{"formula": "Mg2ZnCl6", "sg": "P-31m", "xc": "r²SCAN+rVV10", "unit cell volume (9 atoms) [Å³]": 195.3}
{"formula": "Y4AuZn", "sg": "P4/mmm", "xc": "r2SCAN meta-GGA", "unit cell volume [Å³]": 161.3, "number of formula units Z": 1, "volume per atom [Å³]": 26.88}
{"formula": "Sn3ZrS3Se5", "sg": "Cm", "xc": "MACE-MPA-0+D3(BJ) (machine-learned potential)", "unit cell volume (Z = 2) [Å³]": 582.4}
{"formula": "ScIrGa2", "sg": "Cmcm", "xc": "vdW-DF2", "remark": "doubtful: it relaxed to a cell whose proportions differ from the given one's by over 8%", "unit cell volume (Z = 4) [Å³]": 296.6, "volume per atom [Å³]": 18.54}
{"formula": "RuCo2Ni2Si10", "sg": "I4mm", "xc": "SevenNet-0 (machine-learned potential)", "unit cell volume [Å³]": 405.7, "number of formula units Z": 2}
{"formula": "WPt2", "sg": "Immm", "xc": "DFT (PBEsol)", "unit cell volume [Å³]": 89.82, "number of formula units Z": 2}
{"formula": "RhCoCu2Al6", "sg": "P3m1", "xc": "DFT (PBEsol)", "unit cell volume (10 atoms) [Å³]": 143.8, "volume per atom [Å³]": 14.38}
{"formula": "Sc3Mg2Ag3", "sg": "Immm", "xc": "r2SCAN meta-GGA", "unit cell volume (16 atoms) [Å³]": 328.3}
{"formula": "YNiO(BO3)", "sg": "Pnma", "xc": "r²SCAN+U", "unit cell volume [Å³]": 317.5, "number of formula units Z": 4, "volume per atom [Å³]": 11.34}
{"formula": "YCoAl2", "sg": "Cmcm", "xc": "DFT-LDA", "unit cell volume (16 atoms) [Å³]": 265.9, "volume per atom [Å³]": 16.62}
{"formula": "delta-tantalum nitride", "sg": "Fm-3m", "xc": "r²SCAN+rVV10", "unit cell volume [Å³]": 84.48, "number of formula units Z": 4}
{"formula": "SnPb4Se4Te", "sg": "R3m", "xc": "rVV10", "unit cell volume (hexagonal axes, 30 atoms) [Å³]": 931.7}